Computed values

MgPdCuGa (F-43m) by DFT-PBEsol → lowest zone-center optical phonon frequency (negative if imaginary) 108.7 cm^-1, orientation-averaged linear thermal expansion coefficient αL(300 K) 19.78 ×10⁻⁶ K⁻¹, Grüneisen coefficient at a temperature of 300 K 2.590, Cp at room temperature 99.36 J/(mol K), standard entropy at 298.15 K 148.04 J/(mol K)
YNiGa2 (Cmcm) by PBEsol+DMFT → Sommerfeld constant 3.612 mJ/(mol K²)
ScGa4 (Imma) by DFT (r2SCAN) → E_above_hull 69 meV/atom, cohesive energy (E_coh) 3.42 eV/atom, DOS at EF 0.29 per eV per atom, bare Sommerfeld coefficient 3.40 mJ/(mol K²), density ρ 6.27 g/cm³
ordered Sr0.5Ca0.5Pd (Fm-3m) by DFT (r2SCAN) → E_above_hull 70 meV/atom, cohesive energy (E_coh) 3.59 eV/atom, DOS at EF 0.34 per eV per atom, bare Sommerfeld coefficient 1.60 mJ/(mol K²), density ρ 6.01 g/cm³